r2SCAN meta-GGA gives Ca2 Li4 Mg1 N6 Si2 (No. 12) a rms displacement along one axis at 298 K (Li) of 0.105 Å, a rms displacement along one axis at 298 K (Ca) of 0.070 Å, a rms displacement along one axis at 298 K (Mg) of 0.118 Å, a rms displacement along one axis at 298 K (Si) of 0.059 Å and a rms displacement along one axis at 298 K (N) of 0.071 Å.

r2SCAN meta-GGA gives YPtSn (P-62m) a rms displacement along one axis at 298 K (Y) of 0.079 Å, a rms displacement along one axis at 298 K (Pt) of 0.080 Å and a rms displacement along one axis at 298 K (Sn) of 0.074 Å.